Formula & Symmetry & System & Functional & Result & measured \\
\hline
antiperovskite K$_{3}$OI & - & substitutional N impurity at the O site ($\mathrm{N_{O}}$) & HSE & donor level (+/0) above E$_{v}$ 0.75 eV; donor level (+/0) below E$_{c}$ 1.63 eV & - \\
TaGa$_{3}$Ba$_{3}$Si$_{2}$O$_{14}$ & P321 & electrons & HSE06+SOC & Seebeck coefficient S at T = 300 K and doping concentration 1e+18 cm⁻³ -444 μV/K; Seebeck coefficient S at T = 300 K and doping concentration 1e+19 cm⁻³ -252 μV/K; Seebeck coefficient S at T = 300 K and doping concentration 1e+20 cm⁻³ -96 μV/K; Seebeck coefficient S at T = 300 K and doping concentration 1e+21 cm⁻³ -34 μV/K & - \\
diamond cubic Si & Fd$\bar{3}$m & Se-Pt pair ($\mathrm{Se_{Si}}$–$\mathrm{Pt_{Si}}$) & r²SCAN & pairing energy (($\mathrm{Pt_{Si}}$-$\mathrm{Se_{Si}}$)$^{2+}$ formed from $\mathrm{Pt_{Si}}^{0}$ + $\mathrm{Se_{Si}}^{2+}$, energy released on pairing) 1.01 eV; pairing energy (($\mathrm{Pt_{Si}}$-$\mathrm{Se_{Si}}$)$^{+}$ formed from $\mathrm{Pt_{Si}}^{0}$ + $\mathrm{Se_{Si}}^{+}$, energy released on pairing) 1.11 eV; pairing energy (($\mathrm{Pt_{Si}}$-$\mathrm{Se_{Si}}$)$^{0}$ formed from $\mathrm{Pt_{Si}}^{-}$ + $\mathrm{Se_{Si}}^{+}$, energy released on pairing) 1.23 eV & - \\
Ni2AsSe3 & P-3m1 & - & r²SCAN+rVV10 & lightness (L*) 83; redness (a*) 0.00; CIELAB yellow-blue coordinate b* 1; CIE 1976 a,b chroma 1 & - \\
Fe$_{2}$NaCl$_{8}$ & C2/m & - & r²SCAN+U+rVV10 & number of 3d electrons per iron atom in filled states 5.8; Fe 3d-band center vs. VBM (occupied states) -5.21 eV; number of 3p electrons per chlorine atom in filled states 5.5; Cl 3p-band center vs. VBM (occupied states) -1.51 eV & - \\
K$_{3}$B$_{6}$O$_{10}$Cl & R3m & - & r²SCAN & E$_{hull}$ 0.0 meV atom⁻¹; atomization energy per atom 6.03 eV atom⁻¹; calculated density 2.42 g cm⁻³ & density = 2.428 g/cm³ (calculated from X-ray cell, X-ray diffraction) \\
V$_{2}$BiYO$_{8}$ & I$\bar{4}$m2 & - & r²SCAN & bulk modulus K 133 GPa & - \\
Cu$_{3}$YSe$_{3}$ & R$\bar{3}$ & - & r²SCAN & magnetic moment 0.00 μB per atom & - \\